Calculated properties

| Crystal | Symmetry | Method | Result |
|---|---|---|---|
| CoO2H | R-3m | r²SCAN+U | mean Bader basin volume (Co) 7.3 Å³; mean Bader basin volume (O) 11.0 Å³; mean Bader basin volume (H) 1.2 Å³ |
| Zn2Pd2MgSr | P-3m1 | r²SCAN | mean Bader basin volume (Sr) 20.7 Å³; mean Bader basin volume (Mg) 6.1 Å³; mean Bader basin volume (Pd) 27.9 Å³; mean Bader basin volume (Zn) 19.2 Å³ |
| PdEuSi | P2_13 | r²SCAN | mean Bader basin volume (Eu) 21.1 Å³; mean Bader basin volume (Pd) 25.9 Å³; mean Bader basin volume (Si) 19.3 Å³ |
| PtCoLi4O6 | C2 | r²SCAN+U | mean Bader basin volume (Li) 2.9 Å³; mean Bader basin volume (Co) 6.7 Å³; mean Bader basin volume (Pt) 12.2 Å³; mean Bader basin volume (O) 12.1 Å³ |